Within r2SCAN with HSE06 band edges, substitutional Al on the Sn site in pyrite-type SnO2 (remark: further charges may be stable) is found to have a transition level above valence band (+2/+1) of 0.91 eV and a transition level below conduction band (+2/+1) of 1.66 eV.
lizardite-1T (Mg3Si2O5(OH)4) was studied in r2SCAN+rVV10, where its density equals 2.62 g/cm³, its energy above competing phases equals -6 meV/atom and its cohesive energy equals 5.24 eV/atom. Measurements on Mg3Si2O5(OH)4 (P31m) find a density of 2.55 g/cm³ (lizardite).
the magnesium bromide (0001) (P-3m1)/nickel chloride (0001) (R-3m) interface was studied in r2SCAN+rVV10 with HSE06 band edges, where its valence offset (film less substrate) equals 0.207 eV and its conduction offset (film less substrate) equals 1.43 eV.
Within DFT-r2SCAN, B2 TiRe is found to have an electrons per atom (filled shells, Ti 3d) of 2.9, a band centre from the Fermi level (filled shells, Ti 3d) of -1.76 eV, an electrons per atom (filled shells, Re 5d) of 6.1 and a band centre from the Fermi level (filled shells, Re 5d) of -2.02 eV.
Within HSEsol, hexagonal GdF3 (space group P63/m) is found to have a largest spin moment on one atom of 6.879 μB.
Within DFT-r2SCAN, FePdPt2 (space group R3m) is found to have a colour CIELAB (L*) of 85, a colour CIELAB (a*) of 0.00, a colour CIELAB (b*) of 3 and a colour CIELAB (C*) of 3.
A freestanding sheet of orthorhombic MoSTe (space group Pmmn) (1 layer thick) was studied in rVV10, where its cleavage energy equals 0.4 J/m².
A neutral Pd monovacancy in rhombohedral Ca2PdGa (space group R3m) (under palladium-rich conditions) was studied in r2SCAN+rVV10, where its unrelaxed formation energy equals 1.96 eV.
Within PET-OMat-S+D3(BJ) (machine-learned potential), LiAg2TaSe4 (space group I-4) (-3% uniaxial strain along [100]) is found to have a volume of 25 Å³ per atom.
Within DFT-r2SCAN, rhombohedral MgZr4N5 (space group R-3m) is found to have a width of the clear window above the lowest plasmon of 0.10 eV, a width of the hyperbolic range of photon energy of 0.60 eV, a chroma C* of 71, a lightness L* of 90, a redness a* of -6 and a yellowness b* of 71.
orthorhombic La3Mg2Sn (space group Cmmm) was studied in DFT-r2SCAN, where its shear modulus equals 19.1 GPa, its Young's modulus equals 49.4 GPa, its Poisson ratio equals 0.29, its density equals 5.18 g/cm³, its hydrostatic bulk modulus equals 39.1 GPa and its universal anisotropy index equals 3.9.
Within r2SCAN+rVV10, a neutral H interstitial in TlMnAlF6 (space group P312) (27-atom cell, from the pure elements) is found to have a formation energy of 1.6 eV.
Within HSE06+D3, monoclinic GaSCl (space group P21/m) is found to have a lowest optical phonon at the zone centre (negative if imaginary) of 59.77 cm⁻¹.
Within DFT-HSE06, GaAlB2Sb4 (space group Pmm2) is found to have a hole mass (harmonic mean over directions) of 0.156 m_e and an energy of mixing from GaAl3Sb4 and GaB3Sb4 in the Pmm2 structure of 111.5 meV/atom.
Sc4Pt2CuAu (space group R-3m) was studied in DFT-r2SCAN, where its mean Bader basin volume (Sc) equals 10.6 Å³, its mean Bader basin volume (Pt) equals 28.1 Å³, its mean Bader basin volume (Cu) equals 19.0 Å³ and its mean Bader basin volume (Au) equals 25.9 Å³.
rhombohedral CdIn4As4S (space group R3m) was studied in r2SCAN+rVV10, where its field gradient Vzz (Cd) equals -6.85 ×10²¹ V/m², its field gradient's asymmetry (Cd) equals 0.00, its field gradient Vzz (S) equals 2.58 ×10²¹ V/m², its field gradient's asymmetry (S) equals 0.00, its quadrupole coupling size (S) equals 4.34 MHz and its highest NQR line (S) equals 2.17 MHz.
rhombohedral CsLi2CeBr6 (space group R-3) was studied in DFT-HSE06, where its computed least direct gap equals 4.83 eV.
Within r2SCAN+rVV10, Cd2SnSiAs4 (space group I-4) (at 300 K) is found to have a frequency below which heat is carried in 100 nm grains (50%) of 46 cm-1 and a frequency below which heat is carried in 100 nm grains (90%) of 107 cm-1.
monoclinic Yb2SnNbO6 (space group C2/m) was studied in DFT-r2SCAN, where its nearest neighbours (Nb–O) equals 1.98 Å, its nearest neighbours (Yb–O) equals 2.20 Å and its nearest neighbours (Sn–O) equals 2.33 Å.
cubic Ta3Al (space group Pm-3n) was studied in DFT-r2SCAN, where its elastic constant (C11) equals 328 GPa, its elastic constant (C12) equals 115 GPa and its elastic constant (C44) equals 15.8 GPa.
tetragonal Mg2CuIn8 (space group P4/mmm) was studied in DFT-r2SCAN, where its nearest neighbours (Cu–In) equals 2.76 Å, its nearest neighbours (In–In) equals 3.18 Å and its nearest neighbours (Mg–In) equals 3.20 Å.
Sr7Sb3N2 (space group I4/mmm) was studied in r2SCAN+rVV10, where its mean Bader charge (Sr) equals 1.38 e, its mean Bader charge (Sb) equals -1.97 e and its mean Bader charge (N) equals -1.87 e.
Within DFT-r2SCAN, tetragonal Mo2AlB2 (space group P4/mbm) is found to have an interband ε2 (3 eV) of 26 and an interband ε2 (5 eV) of 11.
Li2UZr2Se6 (space group C2/m) was studied in DFT-r2SCAN, where its sizes of spin moments (with spin-orbit coupling, U) equals 2.25 μB and its sizes of spin moments (with spin-orbit coupling, Zr) equals 0.28 μB.